NaZr$_2$N$_3$ (Immm, orthorhombic) by PBEsol, harmonic → upper bound over lower bound of the lowest phononic bandgap from DFT-PBEsol (taken as 1 without a gap) 1, zero-point vibrational energy calculated with PBEsol 64.2 meV atom⁻¹, vibrational contribution to the entropy at T = 298 K from DFT-PBEsol 112.2 J/(mol K)
CaMgSi$_2$O$_6$ (R$\bar{3}$, rhombohedral) by DFT-PBEsol → isobaric heat capacity C$_p$ at room temperature 165.5 J/(mol K), standard entropy at 298.15 K 126.4 J/(mol K), orientationally averaged refractive index in the long-wavelength limit 1.711, refractive index difference n$_e$ − n$_o$ -0.018 [measured: CaMgSi2O6 (diopside): refractive index 1.7 (at 589 nm, mean value); CaMgSi2O6 (diopside, C2/c): heat capacity 166.8 J/(mol K) (298 K), standard entropy 142.5 J/(mol K) (298 K, assessed for consistency with phase equilibria), size of the birefringence 0.03 (at 589 nm)]
ZrNi$_2$Si$_2$ (I4/mmm, tetragonal) by DFT-PBEsol → lowest q = 0 optical phonon frequency ν$_{opt}$ (minus sign if imaginary) 171.6 cm^-1, average linear thermal expansion coefficient at room temperature 8.511 10⁻⁶/K, macroscopic Grüneisen parameter at room temperature 1.728, isobaric heat capacity C$_p$ at room temperature 111.60 J/(mol K), standard entropy at 298.15 K 124.25 J/(mol K)
Pb (Fm-3m) by DFT-PBEsol → average linear thermal expansion coefficient at room temperature 23.68 10⁻⁶/K, macroscopic Grüneisen parameter at room temperature 2.390, isobaric heat capacity C$_p$ at room temperature 26.46 J/(mol K), standard entropy at 298.15 K 62.20 J/(mol K) [measured: linear thermal expansion coefficient 29.3 10⁻⁶/K (fcc, 293 K), Grüneisen parameter 2.63 (adiabatic decompression), heat capacity 26.5 J/(mol K) (293 to 373 K), standard entropy 15.51 cal/(mol K) (fcc, 298 K)]